Computed values

According to r²SCAN, ZrNF in Pmmn has a total magnetization of 0.00 μB per formula unit.
At the r2SCAN+rVV10 level, wurtzite AlSb in P63mc shows a net magnetic moment of 0.00 μB/formula unit.
At the r²SCAN level, CsVO₂Cl₂ in Pnma shows a net moment m per formula unit of 0.00 Bohr magnetons.
According to r²SCAN, MoRuIrO₆ in P3m1 (remark: another spin order may be lower) has a net magnetic moment of 1.96 μB/formula unit.
At the HSE level, Ru₃Cu₂Ag in P3m1 (remark: another spin order may be lower) shows a total spin moment of 2.43 μB/formula unit.
At the r²SCAN level, NaCl-type lutetium monohydride shows a total magnetic moment of 0.00 μB/formula unit.
According to r2SCAN+rVV10, MgH₆C₂O₆S₂ in P3̄ has a net moment m per formula unit of 0.00 Bohr magnetons.
At the r2SCAN+rVV10 level, Cs₆PdAu₄H₁₈ in P4/nmm shows a total spin moment per formula unit of 0.00 μB.
At the vdW-DF3-opt2 level, NaLiO in P2₁3 shows a net moment m per formula unit of 0.00 Bohr magnetons.
At the r²SCAN level, Th₂N₂Te in I4/mmm shows a total magnetization of 0.00 μB per formula unit.
At the r²SCAN level, β-magnesium molybdate shows a net magnetic moment of 0.00 μB per formula unit.
At the GGA-PBEsol level, BaRh₂Si₂ in I4/mmm shows a total spin moment of 0.00 μB per formula unit.
According to r2SCAN+U, Ba2MnCl6 in R-3 has a magnetic moment of 0.00 μB/formula unit.
At the r2SCANh level, Cd₃Zn₄Al₄Se₁₂ in P1 shows a total spin moment of 0.00 μB/formula unit.
According to GGA-PBEsol, SmAgO₃ in Pm3̄m (remark: another spin order may be lower) has a magnetic moment of 5.29 μB/formula unit.
At the PBE+U level, Li₂NiCr₃O₈ in R3̄m shows a magnetic moment of 7.99 μB per formula unit.
At the HSE level, HfVO₃ in R3c shows a magnetic moment of 0.00 μB per formula unit.
At the DFT-LDA level, Fe₇Ni in Im3̄m shows a total spin moment of 17.11 μB per formula unit.
At the r²SCAN level, titanium(III) oxyfluoride in P2₁/c (remark: the magnetic order is undecided) shows a total magnetic moment of 1.00 μB per formula unit.
According to r²SCAN, Mn4Ni9Hg6 in P4/m has a total spin moment per formula unit of 20.12 μB.
According to r²SCAN, Rh5Ga2Sn in Pbam has a total spin moment of 0.00 μB per formula unit.
At the HSE level, Ta₂W₂Co in I4/mmm (remark: not the ground state) shows a magnetic moment of 1.81 μB per formula unit.
At the r²SCAN level, BaAgAs in P63/mmc shows a total magnetic moment of 0.00 μB/formula unit.
According to TASK, Rb₂KFeF₆ in Fm3̄m has a total spin moment per formula unit of 5.0 μB.